Simulation summary

tetragonal Y4Sn2N (space group I4/mmm) | r²SCAN | cell volume 351.8 Å³ | number of formula units Z 2
monoclinic Ca7La4Ge6 (space group C2/m) | r²SCAN | cell volume 999.9 Å³ | number of atoms in the cell 34
orthorhombic Mg3Pd2Cu (space group Cmmm) | r²SCAN | cell volume (12 atoms) 187.1 Å³
rhombohedral ordered Cd3P0.5As1.5 (space group R-3m) | PBEsol | cell volume (hexagonal axes) 740.7 Å³ | number of atoms in the cell 30
orthorhombic lithium orthotantalate (Li3TaO4) (space group Pmma) | PET-OMat-S (machine-learned potential) | cell volume (16 atoms) 166.8 Å³
tetragonal Rh4Zn (space group I4/m) | r²SCAN | cell volume 136.4 Å³ | number of formula units Z 2
Ti2Ni-type Hf2Pt | r²SCAN | cell volume 1929 Å³ | number of formula units Z 32
Ba3La2Sb4 (space group C2221) | r²SCAN | cell volume (72 atoms) 2759 Å³
monoclinic BiAuO(SO4) (space group P21/c) | r²SCAN+rVV10 | cell volume 490.6 Å³ | number of formula units Z 4
SrTa4O11 (space group P6322) | r²SCAN+rVV10 | cell volume (32 atoms) 416.6 Å³
CsO2 (space group Fmmm) | r²SCAN+U | cell volume 288.1 Å³ | number of formula units Z 4
orthorhombic CsCdAlF6 (space group Imma) | r²SCAN | cell volume (Z = 4) 569.5 Å³ | volume per atom 15.82 Å³
orthorhombic Ti2CoNi3Al10 (space group Amm2) | r²SCAN+rVV10 | cell volume 432.9 Å³ | number of atoms in the cell 32
monoclinic ordered PbSe0.6Te0.4 (space group C2/m) | PBEsol (remark: doubtful: it relaxed to a cell whose proportions differ from the given one's by over 8%) | cell volume (20 atoms) 606.5 Å³ | volume per atom 30.33 Å³
cubic Fr2KInCl6 (space group Fm-3m) | PBEsol | cell volume (Z = 4) 1305 Å³
monoclinic Na3AgF6 (space group P21/c) | r²SCAN | cell volume 261.8 Å³ | number of formula units Z 2
monoclinic AuO (space group C2/m) | r²SCAN | cell volume (8 atoms) 127.5 Å³
hexagonal CaCuGe (space group P-6m2) | PET-OMat-S (machine-learned potential) | cell volume 60.42 Å³ | number of atoms in the cell 3 | volume per atom 20.14 Å³
Ag3Bi (space group Pmmn) | r²SCAN | cell volume 165.1 Å³ | number of formula units Z 2
rhombohedral KLaTi2O6 (space group R3) | r²SCAN | cell volume (hexagonal axes) 358.8 Å³ | number of formula units Z 3 | volume per atom 11.96 Å³
hexagonal NaMg14V (space group P-6m2) | MACE-MPA-0 (machine-learned potential) | cell volume (16 atoms) 364.9 Å³ | volume per atom 22.81 Å³
YZrBi (space group P4/nmm) | r²SCAN+rVV10 | cell volume (6 atoms) 158.3 Å³
KLaTe2 (space group R-3m) | r²SCAN+rVV10 | cell volume (hexagonal axes) 460.6 Å³ | number of formula units Z 3
rhombohedral ScGaZnO4 (space group R3m) | PBEsol | cell volume (hexagonal axes) 235.7 Å³ | number of formula units Z 3
tetragonal Fe2Be (space group I4/mcm) | r²SCAN | cell volume 122.4 Å³ | number of formula units Z 4
monoclinic LaAc4Pt4 (space group C2/m) | r²SCAN | cell volume 587.7 Å³ | number of atoms in the cell 18 | volume per atom 32.65 Å³
tetragonal PbHg4F6 (space group P4/nmm) | r²SCAN | cell volume (22 atoms) 394.5 Å³ | volume per atom 17.93 Å³
orthorhombic Cu2PtAl3 (space group Cmmm) | LDA | cell volume 158.6 Å³ | number of formula units Z 2
hexagonal Zn2TiMoN4 (space group P63/mmc) | r²SCAN | cell volume (Z = 2) 168.5 Å³ | volume per atom 10.53 Å³
tetragonal CaBiS2F (space group P4/nmm) | HSE06+D3 | cell volume 205.7 Å³ | number of formula units Z 2
L12 Co3Pt | r²SCAN+rVV10 | cell volume (4 atoms) 48.20 Å³
L12 Pt3Fe (space group Pm-3m) | r²SCAN (remark: not the ground state) | cell volume (Z = 1) 58.89 Å³